vdW-DF3-opt1 gives rhombohedral Cd2Mg4S5Se [R3m] a formation enthalpy of -1.24 eV atom⁻¹.